Ti2W5 (space group R-3m, no. 166) / DFT (r2SCAN) / average volume per atom: 16 Å^3/atom
La3ScO6 (space group R-3, no. 148) / DFT (r2SCAN) / Pugh's ratio B/G: 2.87 / longitudinal wave velocity: 5.82 km s⁻¹ / shear wave velocity: 2.84 km s⁻¹ / mean sound velocity v_m: 3.19 km s⁻¹ / Debye characteristic temperature: 373 K / lower limit of lattice thermal conductivity: 0.99 W/mK
RuRh3Al4 (space group Pmmm, no. 47), neutral missing Ru atom, 32-site supercell, all Δμ = 0 relative to the elemental phases / PET-MAD-S 1.6 (machine-learned potential) / defect formation enthalpy ΔH_f: 1.8 eV
Na3Ce2VSe6 (space group C2/m, no. 12) / hybrid DFT (HSE06) / theoretical band gap: 1.8 eV
YAl3C3 (space group P63/mmc) / HSE06 + spin-orbit coupling / undoped electrical conductivity over relaxation time at room temperature: 2e-05 ×10¹⁸ per Ω m s / undoped electrical conductivity over relaxation time at 600 K: 0.019 ×10¹⁸ per Ω m s / undoped electrical conductivity over relaxation time at 900 K: 0.24 ×10¹⁸ per Ω m s
WTe2 (space group Pnma, no. 62) / r²SCAN+D4 / energy of exfoliation: 18.3 meV Å⁻²
Pd5Te6 (space group P-31m, no. 162) / DFT (r2SCAN) / net spin moment: 0.0 Bohr magnetons per atom
YCo2SnC (space group Cmcm, no. 63) / DFT (r2SCAN) / average volume per atom: 15 Å^3/atom